First-principles data

1. tetragonal La2MgRh3Ge4 [P-4m2]: DFT-r2SCAN unit cell volume 194.4 Å³, number of formula units Z 1, volume per atom 19.44 Å³
2. tetragonal La3Zn2Ge [P4/mmm]: DFT-r2SCAN unit cell volume 159.1 Å³, number of atoms in the cell 6
3. orthorhombic Au2O3 [Fdd2]: DFT-r2SCAN unit cell volume (Z = 8) 530.0 Å³, volume per atom 13.25 Å³
4. rhombohedral Mn6Ti2C5 [R-3m]: DFT-PBE unit cell volume (hexagonal axes, 39 atoms) 388.0 Å³
5. tetragonal Si3C [P-4m2]: DFT-PBEsol unit cell volume 58.26 Å³, number of formula units Z 1, volume per atom 14.56 Å³
6. L12 CuPt3 [Pm-3m]: RPBE unit cell volume 60.37 Å³, number of formula units Z 1, volume per atom 15.09 Å³
7. trigonal Cd2Be2SSe3 [P3m1]: DFT-PBEsol unit cell volume 171.8 Å³, number of atoms in the cell 8
8. tetragonal BaCuPSe4 [I-4]: DFT-PBEsol unit cell volume (Z = 2) 403.7 Å³
9. monoclinic NbPtS4 [P2/m]: rev-vdW-DF2 unit cell volume (6 atoms) 117.2 Å³, volume per atom 19.53 Å³
10. monoclinic Sn4S5TeSe2 [Cm]: DFT-r2SCAN unit cell volume 623.3 Å³, number of atoms in the cell 24
11. Ge2Si [I4/mmm]: GFN1-xTB (tight binding) unit cell volume 126.8 Å³, number of atoms in the cell 6
12. orthorhombic GeN [Cmc2_1]: DFT-r2SCAN unit cell volume 237.8 Å³, number of formula units Z 8, volume per atom 14.86 Å³
13. urea (CH4ON2) [P-42_1m]: r2SCAN+rVV10 unit cell volume 139.0 Å³, number of formula units Z 2
14. Fe3Ge [Pmmn]: DFT-r2SCAN unit cell volume (8 atoms) 98.64 Å³
15. rhombohedral CdZrO3 [R3c]: DFT-PBEsol unit cell volume (hexagonal axes, 30 atoms) 385.1 Å³
16. B2 KCl [Pm-3m]: DFT-PBE unit cell volume 56.30 Å³, number of atoms in the cell 2, volume per atom 28.15 Å³